{"compound": "RhSF", "space_group": "P21/c", "method": "DFT-r2SCAN", "elastic constant C11 [GPa]": 167, "elastic constant C12 [GPa]": 109, "elastic constant C13 [GPa]": 108, "elastic constant C22 [GPa]": 150, "elastic constant C23 [GPa]": 93.3, "elastic constant C33 [GPa]": 172}
{"compound": "CaPb3 contact to Si(111)", "method": "DFT-r2SCAN", "γ_int [J m-2]": 0.43}
{"compound": "Ca3Zn3Al", "space_group": "Cmcm, no. 63", "method": "DFT-r2SCAN", "electrical resistivity at 300 K [uOhm cm]": 33.0}
{"compound": "SmMo2SbO9", "space_group": "C2/c, no. 15", "method": "DFT-r2SCAN", "elastic constant C44 [GPa]": 33.2, "elastic constant C55 [GPa]": 25.8, "elastic constant C66 [GPa]": 27.8, "elastic constant C15 [GPa]": -4.8, "elastic constant C25 [GPa]": -0.6, "elastic constant C35 [GPa]": -3.4}
{"compound": "HfPt2S2Se4", "space_group": "C2/m, no. 12", "system": "nanosheet, 2L", "method": "HSE06+D3", "energy of cleavage [J m-2]": 0.31}
{"compound": "Cs3Nb2Cl9", "space_group": "P63/mmc", "method": "r²SCAN+rVV10", "energy above the convex hull [meV atom⁻¹]": 0.0, "cohesive energy of the solid [eV/atom]": 3.99, "ρ_calc [g cm⁻³]": 3.71}
{"compound": "BiScS3", "space_group": "P21/m, no. 11", "system": "Bi_{Sc}", "method": "DFT-HSE06", "remark": "further charges may be stable", "E(+1/0) - E_VBM [eV]": 0.00, "E_CBM - E(+1/0) [eV]": 1.81}
{"compound": "Cs2PbNpS4", "space_group": "P2/m", "method": "r²SCAN+rVV10", "electron DOS effective mass [m_0]": 11, "Nc at room temperature [per cm³]": 9e+20, "gap to the next-higher conduction band in the same spin channel [eV]": 0.05, "mh* [m_0]": 0.85, "mdh* [m_0]": 1.3, "NV (300 K) [per cm³]": 3.6e+19}
{"compound": "Ba2Ge", "space_group": "Pnma", "system": "Ba vacancy, site 4c at 0.02 0.25 0.17, in the growth that favours it most", "method": "r²SCAN with HSE06 band edges", "formation energy at the VBM for charge state +2 [eV]": 2.12, "formation energy at the VBM for charge state 0 [eV]": 1.60, "formation energy at the VBM for charge state -1 [eV]": 1.61, "formation energy at the VBM for charge state -2 [eV]": 1.63}
{"compound": "RbBa4Sb3O", "space_group": "I4/mcm, no. 140", "method": "r²SCAN with spin–orbit coupling", "remark": "The undoped crystal's own electrons and holes change the coefficient by 10 μV/K or more up to 10¹⁸ per cm³ at 900 K, and the second set's often at heavier doping and lower temperature too. Those values hang on the gap, and on giving electrons and holes the same relaxation time. r2SCAN usually makes a gap too narrow. HSE06 gives these bands a gap of 1.51 eV", "a-axis electrical conductivity per relaxation time σ/τ of the undoped material at 600 K [×10¹⁸ per Ω m s]": 0.00037, "a-axis electrical conductivity per relaxation time σ/τ of the undoped material at 900 K [×10¹⁸ per Ω m s]": 0.024, "intrinsic c-axis conductivity normalised by the relaxation time τ at 600 K [×10¹⁸ per Ω m s]": 3.8e-05, "intrinsic c-axis conductivity normalised by the relaxation time τ at 900 K [×10¹⁸ per Ω m s]": 0.0021}
{"compound": "ZrMo2O7", "space_group": "Pc, no. 7", "method": "r²SCAN+rVV10", "magnetization M [Bohr magnetons per atom]": 0.00}
{"compound": "Sr2Ag3ZnGa4", "space_group": "P-4m2, no. 115", "method": "DFT-r2SCAN", "elastic shear modulus [GPa]": 24.3, "Young's modulus (Y) [GPa]": 64.5, "Poisson's ratio ν": 0.33, "ρ_calc [g cm⁻³]": 6.52, "bulk modulus under hydrostatic loading [GPa]": 61.2, "AU": 0.41}